compound, space group, theory, remark, result
Ba2Sn, "Pnma, No. 62", r2SCAN+rVV10, -, unit-cell volume 520.2 Å³; number of formula units Z 4; volume per atom 43.35 Å³
ScNiSi, "P-62m, No. 189", r2SCAN, -, unit-cell volume (9 atoms) 131.4 Å³
BaSe3 (barium triselenide), "Cmcm, No. 63", r2SCAN, -, unit-cell volume 549.0 Å³; number of formula units Z 4
MgHf3Ir2NiIn2, "Amm2, No. 38", SevenNet-0 (machine-learned potential), doubtful: it relaxed to a cell whose proportions differ from the given one's by over 8%, unit-cell volume (Z = 2) 331.5 Å³; volume per atom 18.42 Å³
Cu8P, "I4/mmm, No. 139", r2SCAN, -, unit-cell volume (Z = 2) 208.3 Å³; volume per atom 11.57 Å³
Ca6SO2Cl6, P-31m, MACE-MPA-0+D3(BJ) (machine-learned potential), -, unit-cell volume 335.0 Å³; number of atoms in the cell 15
HgN2, "C2/m, No. 12", PBEsol+U, -, unit-cell volume 150.3 Å³; number of formula units Z 2
Zr4PdAg3, "P4/mmm, No. 123", r2SCAN, -, unit-cell volume (8 atoms) 154.3 Å³; volume per atom 19.29 Å³